When SrTcO3 (Pnma) is calculated with r²SCAN, the net moment is 0.0 μB/atom.

When interstitial H in Mg2Si (Fm-3m) (in the growth that favours it most) is calculated with r2SCAN with HSE06 band edges (remark: further charges may be stable), the formation energy with Fermi level at valence band top (charge +1) is 1.15 eV and the formation energy with Fermi level at valence band top (charge -1) is 2.19 eV.